DFT results

Within self-consistent phonons (a learned potential corrected by r2SCAN+rVV10, on DFT's structure as the potential relaxed it when warm), Tl2CdSiS4 [I-42m] is found to have a dynamical stabilization temperature (SCPH, r2SCAN-corrected potential) of 0.0 K, an anharmonicity measure σ^A at 300 K without zero-point motion (SCPH, r2SCAN-corrected potential) of 0.25, a static frequency of the softest cell-doubling mode at 300 K (SCPH, r2SCAN-corrected potential) of 10 cm^-1, a static SCPH frequency of the lowest zone-center optical mode at 300 K using an r2SCAN-corrected MLIP of 23 cm^-1, a static frequency of the softest zone-centre optic mode, when that mode is polar, from SCPH at 300 K using an r²SCAN-corrected interatomic potential of 23 cm^-1 and a SCPH lowest static phonon frequency of the superlattice at 300 K with an interatomic potential corrected to the r2SCAN level of 10 cm^-1.